compound; symmetry; theory; result
Hf2Ni3Si; P63/mmc, No. 194; r2SCAN; "modulus of rigidity (G) 99.8 GPa; elastic modulus 255 GPa; Poisson coefficient 0.28; mass density 11.4 g/cm3; hydrostatic bulk modulus 192 GPa; universal elastic anisotropy (A_U) 0.15"
PdBe2; Fd-3m; PBEsol; "modulus of rigidity (G) 65 GPa; elastic modulus 174 GPa"
Hf15SiO32; P1, No. 1; r2SCAN; "modulus of rigidity (G) 90.9 GPa; elastic modulus 236 GPa; Poisson coefficient 0.30; mass density 9.74 g/cm3; hydrostatic bulk modulus 191 GPa; universal elastic anisotropy (A_U) 0.46"
AgAlSn; P21/m, No. 11; r2SCAN; "modulus of rigidity (G) 20.1 GPa; elastic modulus 54.9 GPa; Poisson coefficient 0.36; mass density 6.92 g/cm3; hydrostatic bulk modulus 67.0 GPa; universal elastic anisotropy (A_U) 1.9"